At the r²SCAN+U level, NiSr₂TeO₆ (space group Fm3̄m) shows a unit cell volume of 496.4 Å³ and a number of formula units Z of 4.
At the hybrid DFT (HSE06) level, AgAlGeS4 (space group I-4) shows a unit cell volume of 322.1 Å³ and a number of formula units Z of 2.